- Ni7In3 (No. 12): DFT-r2SCAN volume of the conventional unit cell 262.4 Å³, number of formula units Z 2
- ordered CsAl0.5Ga0.5S2 (No. 5): DFT-r2SCAN cell volume V (16 atoms) 501.9 Å³
- Cs2CuF4 (No. 139): DFT-r2SCAN unit cell volume (14 atoms) 341.5 Å³
- BaYCuSe3 (No. 63): DFT-HSE06 unit cell volume (24 atoms) 624.0 Å³
- InGaO3 (No. 12): DFT-PBEsol conventional cell volume (20 atoms) 231.6 Å³, volume per atom 11.58 Å³
- Sm6V2Ga (No. 71): DFT-PBE conventional cell volume 985.7 Å³, number of formula units Z 4, volume per atom 27.38 Å³
- Mo3Sn (No. 194): DFT-PBEsol unit cell volume (8 atoms) 132.2 Å³
- CaPb (No. 123): DFT-PBE cell volume (Z = 1) 60.60 Å³
- Zr2WN3 (No. 71): DFT-PBEsol conventional cell volume (Z = 2) 133.1 Å³
- VGe (No. 198): r2SCAN+SOC cell volume V (Z = 4) 113.5 Å³
- La3IrAu (No. 63): DFT-r2SCAN unit cell volume (Z = 4) 608.4 Å³
- Mg5GaSn (P4/mmm): DFT-r2SCAN unit-cell volume (7 atoms) 154.2 Å³, volume per atom 22.03 Å³
- Pb4CGe3 (No. 115): vdW-DF3-opt2 unit-cell volume 227.4 Å³, number of formula units Z 1, volume per atom 28.42 Å³
- FrSrF3 (No. 221): DFT-r2SCAN unit cell volume (Z = 1) 109.8 Å³
- Li2SnWO6 (No. 146): LAK unit cell volume (hexagonal axes, 30 atoms) 316.1 Å³
- C16H11ClO (No. 1): r2SCAN+rVV10 volume of the unit cell 284.7 Å³, number of atoms in the cell 29
- In8N7P (No. 8): SevenNet-l3i5 (machine-learned potential) volume of the unit cell (32 atoms) 549.3 Å³, volume per atom 17.17 Å³
- P2Pd (No. 139): r2SCAN+rVV10 volume of the conventional unit cell (6 atoms) 91.01 Å³, volume per atom 15.17 Å³
- Cu2SnHfO4 (Cm): vdW-DF-cx cell volume (Z = 2) 216.3 Å³
- Hf2CCl2 (No. 164): r2SCAN+rVV10 unit cell volume 88.50 Å³, number of formula units Z 1
- Li2Si2O5 (Ccc2): DFT-r2SCAN unit cell volume (Z = 4) 406.1 Å³
- Sr4ZnIn (No. 123): SevenNet-0 (machine-learned potential) unit cell volume 239.7 Å³, number of atoms in the cell 6
- CaLaZn (No. 107): r2SCAN+SOC unit cell volume 183.8 Å³, number of formula units Z 2
- Tl2Bi4PtO8 (No. 2): HSE06+D3 unit-cell volume 265.4 Å³, number of formula units Z 1
- LaTcO2N (No. 62): DFT-HSE06 unit cell volume (20 atoms) 248.0 Å³, volume per atom 12.40 Å³
- Ca2MgSi3 (No. 166): DFT-HSE06 volume of the unit cell (hexagonal axes) 361.5 Å³, number of formula units Z 3
- K2Fe2O(AsO4)2 (No. 62): r2SCAN+U unit cell volume (Z = 4) 883.8 Å³
- AlCu (No. 129): DFT-PBEsol cell volume 53.28 Å³, number of formula units Z 2
- Sc3AsS2 (No. 12): DFT-PBEsol cell volume 215.8 Å³, number of formula units Z 2
- AlLa3Y2 (No. 123): mBEEF unit cell volume (Z = 1) 196.3 Å³
- NaCl-type gallium telluride: DFT-PBEsol cell volume 195.2 Å³, number of formula units Z 4
- HfZr4NbN6 (Cm): PET-MAD-S 1.6 (machine-learned potential) cell volume 284.7 Å³, number of formula units Z 2